Calculated properties

Task: estimate the r2SCAN result for orthorhombic CaInRh in Pnma, No. 62.
Answer: thermal pressure at 300 K (a) 2.8 MPa/K, thermal pressure at 300 K (b) 2.8 MPa/K and thermal pressure at 300 K (c) 3.0 MPa/K

Q: What does r2SCAN give for trigonal MgO8Zn7 in P3m1, No. 156?
A: The thermal pressure at 300 K (a) is 1.8 MPa/K, the thermal pressure at 300 K (b) is 1.8 MPa/K and the thermal pressure at 300 K (c) is 1.6 MPa/K.